Compound, Space group, Method, Remark, Result
"a-In–As–Te (20 at.% In, 12 at.% As and 68 at.% Te)", -, r2SCAN+rVV10, a learned potential made the glass, mass density ρm 5.635 g/cm3; Young modulus 21.1 GPa; mean coordination number 2.92; mean bond distance 2.812 Å; energy of formation -0.104 eV atom⁻¹
rock-salt CaO, Fm-3m, "diffusion Monte Carlo on cohesion (with LDA's fixed nodes, against r2SCAN)", -, ΔE_coh (DMC − DFT) -0.19 eV atom⁻¹
BaSb3, C2/m, HSE06+SOC, -, 300 K conductivity-to-relaxation-time ratio (undoped) 43 ×10¹⁸ per Ω m s; 600 K conductivity-to-relaxation-time ratio (undoped) 44 ×10¹⁸ per Ω m s; 900 K conductivity-to-relaxation-time ratio (undoped) 47 ×10¹⁸ per Ω m s
MgZnCd2S3Se, Cm, r2SCAN, -, "direction-averaged optical dielectric constant 5.189; n_avg (long-wavelength limit, mean over directions) 2.278"